Calculated properties

- RbNaSe in P4/nmm: r2SCAN+rVV10 shifted to the HSE06 gap long-wavelength index of refraction 1.93, high-frequency dielectric constant 3.72, real refractive index (589 nm) 2.02, long-wavelength refractive-index anisotropy 0.026, birefringence (λ = 589 nm) 0.029, V-number 12
- CaHgP2O7 in P-1: r2SCAN shifted to the HSE06 gap long-wavelength index of refraction 1.76, high-frequency dielectric constant 3.10, real refractive index (589 nm) 1.78, long-wavelength refractive-index anisotropy 0.041, birefringence (λ = 589 nm) 0.046, V-number 46